First-principles data

crystal	space group	case	method	remark	result	measured
Cd3Zn2Se3STe	Cm	-	Stillinger-Weber (force field)	-	volume 26.1 Å³ per atom	-
Sc5NiAg4	P4/mmm	-	r²SCAN	metallic, and in good metals electrons carry most of the heat	bulk over shear modulus 2.72; longitudinal sound speed 4.72 km/s; transverse sound speed 2.34 km/s; mean sound speed 2.63 km/s; Debye temperature 293 K; minimum lattice thermal conductivity 0.73 W/(m K)	-
As3BN4	P-43m	same cell size and shape as In3BN4	SOGGA	-	lowest optical phonon at the zone centre (negative if imaginary) -201.1 cm⁻¹	-
glaserite-type K3TmV2O8	-	-	r²SCAN	4f levels left out	energy above hull 0.0 meV/atom; density 3.83 g/cm³	-
Tb4Hf3O12	P-1	(112) slab	r²SCAN	-	surface energy 0.98 J/m²	-
PtSi	I4/mcm	-	r²SCAN	-	electron phonon coupling lambda 0.19; three lowest branches share of lambda 38 %; superconducting temperature 0.00 K; superconducting temperature anisotropic 0.00 K; Sommerfeld coefficient with phonon enhancement 0.85 mJ/(K² mol of formula units); states of both spins at Fermi level 0.15 per eV per atom	PtSi (B31, Pnma): superconducting temperature = 0.88 K
Ba3LaSb2O9	P-3m1	-	r²SCAN	-	unscreened plasma energy of free electrons 2.09 eV; least unscreened plasma energy over polarisations 0.59 eV; lowest plasmon 1.18 eV; interband onset 1.99 eV; width of clear window above plasmon 0.81 eV; sunlight absorbed by an opaque piece 80 %	-
Y7FeI12	R-3	-	r²SCAN+rVV10	-	net magnetic moment 0.05 μB per atom	-
CaLaAg4	F-43m	-	r²SCAN	-	volume 22.7 Å³ per atom	-
Mn2GaAl	Pmmm	-	r²SCAN	-	interband ε2 (3 eV) 15; interband ε2 (5 eV) 9.0	-
Tl3UF8	I4/mmm	-	r²SCAN+U	-	electrons per atom (filled shells, U 5f) 2.3; band centre from the valence band top (filled shells, U 5f) -2.30 eV; electrons per atom (filled shells, F 2p) 5.5; band centre from the valence band top (filled shells, F 2p) -3.67 eV	-
ZrNb2Al	P4/mmm	-	r²SCAN	-	volume 18.6 Å³ per atom	-
WTi3Mo2C6	C2/m	(110) slab, film thickness 8.6 Å	PBEsol	-	calculated band gap 0.00 eV	-
Pd3AuSn6	R-3m	-	r²SCAN	-	width of hyperbolic range 0.00 eV; mean interband ε2 from 800 to 2500 nm 41	-
TlCdBiCl6	P312	-	PBEsol	-	lowest optical phonon at the zone centre (negative if imaginary) 27.14 cm⁻¹; mean electronic relative permittivity 3.746; long-wavelength refractive index (mean over directions) 1.935; birefringence (extraordinary less ordinary index) -0.089	-
amorphous Si17S83	-	-	a learned potential	-	density 1.771 g/cm³; number density 33.991 atoms/nm³; mean coordination 2.349	-
ZnZrF6	R-3	-	HSE06	-	formation energy -3.42 eV per atom	-
TaVO4	P21/c	(11-1) surface, ending in O over TaVO2	r²SCAN+U	-	outer atoms move out from slab middle (O) -0.02 Å	-
Nb2W4Si5	Ibam	-	r²SCAN	-	colour CIELAB (L*) 76; colour CIELAB (a*) 0.00; colour CIELAB (b*) 4; colour CIELAB (C*) 4	-
Na2CaLaF8	Pmmm	-	r²SCAN	-	mean Bader charge (Na) 0.91 e; mean Bader charge (Ca) 1.70 e; mean Bader charge (La) 2.36 e; mean Bader charge (F) -0.74 e	-
Fe2Ti3W(PO4)6	P1	-	r²SCAN+U	-	formation energy -2.56 eV per atom	-
Sr3AlO	Pm-3m	on the lattice of Sr3InO	SevenNet-l3i5 (machine-learned potential)	-	lowest optical phonon at the zone centre (negative if imaginary) 67.20 cm⁻¹	-
NaSiB3	R-3m	-	r²SCAN	-	shear modulus 74 GPa; Young's modulus 182 GPa	-
RbSnSe2S	P-1	-	r²SCAN+rVV10	-	distance to the next valence band 0.50 eV	-